Calculated properties

Task: estimate the HISS result for Cu3NiAl6 (space group Amm2).
Answer: unit cell volume (20 atoms) 272.6 Å³

Q: What does r2SCAN give for cubic BeZn3Se4 (space group P-43m)?
A: The volume of the unit cell (8 atoms) is 170.1 Å³.

Task: estimate the r2SCAN+U result for MnVO4 (space group P21).
Answer: conventional cell volume (12 atoms) 125.8 Å³

Q: What does LDA give for cubic PtAl3 (space group Pm-3n)?
A: The unit cell volume is 117.7 Å³ and the number of formula units Z is 2.